First-principles data

tetragonal HfPd7Ga2 [I4/mmm] was studied in DFT-r2SCAN, where its formation energy equals -0.69 eV per atom.
rhombohedral SrMg2Au2Si2 [R-3m] was studied in DFT-r2SCAN, where its formation energy equals -0.55 eV per atom.
RuNiCuAl2 [I4mm] was studied in DFT-r2SCAN, where its formation energy equals -0.52 eV per atom.
Pd5Cu2Au [I4/mmm] was studied in DFT-r2SCAN, where its formation energy equals -0.07 eV per atom.
K2TlPuO6 [Fm-3m] was studied in DFT-r2SCAN, where its formation energy equals -1.92 eV per atom.
cubic ScHfPd2 [Fm-3m] was studied in DFT-r2SCAN, where its formation energy equals -0.74 eV per atom.
Within r2SCAN+rVV10, orthorhombic Ba3SiO [Pnma] is found to have a formation energy of -1.45 eV per atom.
Within DFT-r2SCAN, W2MoRu [Fm-3m] is found to have a formation energy of 0.18 eV per atom.